| formula | space group | theory | result |
|---|---|---|---|
| orthorhombic intermetallic Ti3ZnGa3Al3 | Amm2 | r2SCAN | conventional cell volume (20 atoms) 304.8 Å³ |
| triclinic CsIrS2O8 | P-1 | HSE06 | conventional cell volume 182.2 Å³; number of atoms in the cell 12; volume per atom 15.18 Å³ |
| orthorhombic In3SbSeS2 | Pmm2 | r2SCAN+rVV10 | conventional cell volume 212.9 Å³; number of formula units Z 1 |
| tetragonal ZnRb2GeTe4 | I-42m | TM | conventional cell volume (Z = 2) 524.4 Å³ |
| tetragonal strontium copper oxide (SrCu2O2) | I41/amd | HSEsol | conventional cell volume 284.4 Å³; number of atoms in the cell 20 |
| tetragonal intermetallic TaZnAl2 | I4/mmm | BEEF-vdW | conventional cell volume 128.0 Å³; number of formula units Z 2 |
| monoclinic tin molybdenum fluoride (SnMoF5) | C2/c | r2SCAN+U | conventional cell volume 425.3 Å³; number of atoms in the cell 28; volume per atom 15.19 Å³ |
| tetragonal intermetallic NaMg3In2 | P4/mmm | r2SCAN | conventional cell volume 142.9 Å³; number of formula units Z 1; volume per atom 23.81 Å³ |